First-principles data

1. Au2CaF8 [I422], hole carriers: HSE06 + spin-orbit coupling Seebeck coefficient (1e+18 cm⁻³ doping, 300 K) 759 μV/K, Seebeck coefficient (1e+19 cm⁻³ doping, 300 K) 561 μV/K, Seebeck coefficient (1e+20 cm⁻³ doping, 300 K) 365 μV/K, Seebeck coefficient (1e+21 cm⁻³ doping, 300 K) 185 μV/K
2. SrCN2(01-12)/InGaN2(100) [wurtzite (11-20)] stack: r2SCAN+rVV10 ideal work of separation (W_sep) 0.95 J m⁻², shortest film–substrate distance 2.04 Å, potential step due to the interface dipole -2.16 eV
3. RhNi8Sc3 [R3m]: r2SCAN plasma frequency ωp 2.25 eV, square root of the mean-square Fermi velocity 1.81 ×10⁵ m/s, resistivity–mean free path product (ρλ) 20.6 ×10⁻¹⁶ Ω m², minimum plasma energy ħω_p 2.07 eV, maximum plasma energy ħω_p 2.34 eV, resistivity–mean free path product along the best axis 18.8 ×10⁻¹⁶ Ω m²
4. Zn11Li13N12 [Pmm2]: r2SCAN elastic shear modulus 90 GPa, elastic modulus (E) 217 GPa
5. CuLaY2 [P4mm]: r2SCAN V/N 28.7 A^3/atom
6. Tl in place of Si at the interface of GaP on Si(001), 1.69×10¹⁴ per cm²: r2SCAN energy on the substitutional site in the interior of Si relative to the main interface site 0.61 eV, substitutional impurity energy in the seventh atomic plane of silicon, referenced to the principal interface site 0.61 eV, energy for Si-site substitution in the third atomic layer of Si with respect to the main interfacial site 0.62 eV, solute energy relative to the main interface site (Si site, second atomic layer on the Si side) 0.51 eV, total energy with the impurity replacing Si in the first atomic layer of Si minus that with it at the main interface site 0.00 eV
7. HoOsB2 [Pnma]: r2SCAN mean ε2 over 800–2500 nm (interband only, no Drude term) 24
8. LaSi2N3Cl2 [R32], (0001) surface: r2SCAN surface ionization energy 6.97 eV